First-principles data

formula, space group, theory, result
Ba3HfZr2P6, C2/m, HSE06, volume of the unit cell 591.2 Å³; number of atoms in the cell 24
SeO2, Fdd2, HSE06, volume of the conventional unit cell (24 atoms) 343.6 Å³; volume per atom 14.32 Å³
MgMn6Sn6, P6/mmm, PBEsol, unit-cell volume (13 atoms) 219.0 Å³; volume per atom 16.84 Å³
Ta2CuCS2, P3m1, PBEsol, unit cell volume (Z = 1) 85.34 Å³
B6N5Sb, Cm, GFN1-xTB (tight binding), unit-cell volume (Z = 2) 204.8 Å³
Cs2AgPbBr3Cl3, Fmm2, HSE06, cell volume (40 atoms) 1351 Å³
LuAuS2, R-3m, HSE06, unit cell volume (hexagonal axes) 307.8 Å³; number of formula units Z 3; volume per atom 25.65 Å³
La2MnFeO6, R-3, HISS, unit cell volume (hexagonal axes) 351.9 Å³; number of formula units Z 3
NaCa2TaO5, Immm, PBEsol, unit cell volume (18 atoms) 250.2 Å³
HfTa2TiSi4, Pmmm, PET-OMat-S (machine-learned potential), unit cell volume 128.2 Å³; number of atoms in the cell 8
LiCoF4, Cmmm, PBEsol, unit cell volume 123.0 Å³; number of atoms in the cell 12
Rb3K2AuSb2, R-3m, PET-OMAD-S (machine-learned potential), conventional cell volume (hexagonal axes) 899.1 Å³; number of atoms in the cell 24
Ti2Sn, P63/mmc, rev-vdW-DF2, cell volume (Z = 2) 108.0 Å³
BaMnP2O7, P-1, SevenNet-0 (machine-learned potential), unit cell volume 308.1 Å³; number of formula units Z 2
CrRh12Ir3, P4/mmm, r2SCAN, conventional cell volume 220.3 Å³; number of atoms in the cell 16; volume per atom 13.77 Å³
cubic Laves phase ZrV2, -, PBE, cell volume V 397.3 Å³; number of formula units Z 8
ZrSi, Cmcm, PBE, unit-cell volume 165.4 Å³; number of atoms in the cell 8
SrMgGa2, Fm-3m, sX-LDA, unit cell volume 365.8 Å³; number of atoms in the cell 16; volume per atom 22.86 Å³
PtBi2I, Pmma, r2SCAN, unit cell volume (8 atoms) 242.6 Å³
HfTaV2Si4, Pmmm, MACE-MPA-0 (machine-learned potential), volume of the unit cell (8 atoms) 117.2 Å³
y-Y2Si2O7, -, r2SCAN, cell volume 282.8 Å³; number of formula units Z 2
AuIn2Sn, P-6m2, PBEsol, unit cell volume (Z = 1) 94.86 Å³
Zn4Hg2Se2TeS3, C2, r2SCAN, unit cell volume 577.4 Å³; number of formula units Z 2
Cs4H4TeS3, Cm, BLYP+D3, unit-cell volume 742.2 Å³; number of formula units Z 2; volume per atom 30.92 Å³